Simulation summary

B25C6N25 (P1, no. 1) was studied in HSE06, where its volume of the unit cell (Z = 1) equals 609.8 Å³.
Sr2CaZn2 (P4/mbm) was studied in r²SCAN, where its cell volume equals 333.0 Å³, its number of formula units Z equals 2 and its volume per atom equals 33.30 Å³.
Within rev-vdW-DF2, tin rhenium selenide (SnReSe4) (P2/m, no. 10) is found to have a conventional cell volume of 139.2 Å³, a number of formula units Z of 1 and a volume per atom of 23.21 Å³.
the Y-Ti-Co compound YTi2Co2 (I4/mmm, no. 139) was studied in MACE-MPA-0 (machine-learned potential), where its cell volume equals 172.0 Å³, its number of formula units Z equals 2 and its volume per atom equals 17.20 Å³.
C3H6WN2O6 (P21/m) was studied in rVV10, where its cell volume equals 378.1 Å³ and its number of atoms in the cell equals 36.
Within MACE-MPA-0 (machine-learned potential), Ga2AlPAs2 (P3m1, no. 156) is found to have a unit cell volume (Z = 1) of 135.5 Å³.
radium strontium thorium oxide (RaSrTh2O6) (P21/m, no. 11) was studied in r²SCAN, where its volume of the unit cell equals 360.6 Å³, its number of formula units Z equals 2 and its volume per atom equals 18.03 Å³.
In16Ge15OsTe48 (P31m, no. 157) was studied in r²SCAN+rVV10, where its cell volume (80 atoms) equals 2545 Å³.
zirconium germanide (Zr2Ge) (P4/nmm, no. 129) was studied in r²SCAN+D3(BJ)-ATM+SOC, where its unit cell volume equals 119.7 Å³, its number of atoms in the cell equals 6 and its volume per atom equals 19.95 Å³.
Within LDA, NaBaLaWO6 (F-43m, no. 216) is found to have a conventional cell volume (40 atoms) of 607.4 Å³ and a volume per atom of 15.19 Å³.
NbNi3 (Pmmn) was studied in r²SCAN+rVV10, where its unit cell volume (8 atoms) equals 95.43 Å³.
Within rSCAN, Li2BiSbO6 (R3, no. 146) is found to have a volume of the conventional unit cell (hexagonal axes, Z = 3) of 354.2 Å³.
Within MACE-MPA-0 (machine-learned potential), lanthanum iron platinum germanide (LaFePtGe2) (I-4m2, no. 119) is found to have a unit cell volume (10 atoms) of 187.5 Å³.
Within WC, Rb3KCd2Pb2 (Pm) is found to have a volume of the unit cell of 320.6 Å³ and a number of formula units Z of 1.
Cr2AlC (R-3m) was studied in PET-OMat-S (machine-learned potential), where its unit cell volume (hexagonal axes) equals 134.8 Å³ and its number of atoms in the cell equals 12.
HgZnTe2 (P-4m2) was studied in PBEsol, where its unit cell volume equals 124.7 Å³ and its number of formula units Z equals 1.
the Sr-Cu-Sn-Bi compound SrCu2Sn2Bi4 (P21/m, no. 11) was studied in r²SCAN, where its cell volume (Z = 2) equals 513.5 Å³.
Within PBEsol, TaMn4Ru (F-43m) is found to have a unit cell volume of 287.9 Å³ and a number of formula units Z of 4.
yttrium niobium oxide (Y3NbO7) (Cmmm, no. 65) was studied in PW91, where its unit cell volume (Z = 2) equals 301.0 Å³ and its volume per atom equals 13.68 Å³.
Within r²SCAN, the Mg-Ir-Rh-Al compound MgIrRhAl (F-43m, no. 216) is found to have a unit cell volume of 221.4 Å³ and a number of formula units Z of 4.
Within r²SCAN+rVV10, C10H20CdN10O10 (P-1, no. 2) is found to have a conventional cell volume (51 atoms) of 465.1 Å³.
the Mn-Fe-Zn compound MnFeZn4 (P4/mmm, no. 123) was studied in r²SCAN (remark: doubtful), where its unit cell volume (6 atoms) equals 81.68 Å³.
Li2CdSnSeSTe2 (Cm, no. 8) was studied in r²SCAN, where its unit cell volume equals 454.3 Å³ and its number of formula units Z equals 2.
Within r²SCAN+rVV10, lanthanum antimonide (La4Sb3) (I-43d, no. 220) is found to have a unit cell volume of 905.5 Å³ and a number of formula units Z of 4.
Within r²SCAN, Pb2HfSnO6 (Pmm2) is found to have a unit cell volume of 140.1 Å³, a number of atoms in the cell of 10 and a volume per atom of 14.01 Å³.
Within r²SCAN, hafnium palladium antimonide (HfPdSb) (Pnma, no. 62) is found to have a conventional cell volume of 232.0 Å³, a number of atoms in the cell of 12 and a volume per atom of 19.33 Å³.
the Sc-Pd-Sn compound Sc3Pd4Sn (P4/mmm, no. 123) was studied in r²SCAN, where its volume of the unit cell (8 atoms) equals 142.0 Å³.
Sr3Al2O6 (I4/mmm) was studied in rigid-ion Morse (force field), where its volume of the conventional unit cell equals 287.1 Å³, its number of atoms in the cell equals 22 and its volume per atom equals 13.05 Å³.
Within PBE, Ca5Ni2B4N6 (C2, no. 5) is found to have a unit cell volume (34 atoms) of 455.6 Å³ and a volume per atom of 13.40 Å³.
zinc gallium aluminum oxide (Zn2Ga3AlO8) (R-3m, no. 166) was studied in r²SCAN, where its unit-cell volume (hexagonal axes) equals 426.2 Å³ and its number of atoms in the cell equals 42.
Within r²SCAN+U, titanium tungsten oxide (Ti2WO6) (P-31m, no. 162) is found to have a unit-cell volume (9 atoms) of 96.12 Å³ and a volume per atom of 10.68 Å³.
Within PBEsol, thorium magnesium aluminum silicide (ThMgAl44Si14) (P4/m, no. 83) is found to have a volume of the conventional unit cell of 967.2 Å³ and a number of formula units Z of 1.